Computed values

At the HSE06 under pressure (with r²SCAN+rVV10's cells and pressures) level, K3Na2Se4I [R3m] shows a HSE06 gap's slope with the logarithm of the volume of 0.00 eV and a least direct HSE06 gap's slope with the logarithm of the volume of 0.00 eV.
According to HSE06, on r²SCAN's cells, LiN3 [R-3m] has a HSE06 gap's slope with the logarithm of the volume of 2.34 eV and a HSE06 gap's slope with pressure of -62.3 meV per GPa.